Computed values

Compound, Space group, Case, Method, E_strained − E_unstrained [meV per atom], Direction-averaged in-plane stress σ_ip (positive for tension) [GPa]
Mg2Pb3S3Se2, Imm2, "biaxial ε_∥ = -1%, (001) plane", PET-OMAD-S (machine-learned potential), 1.561, -1.062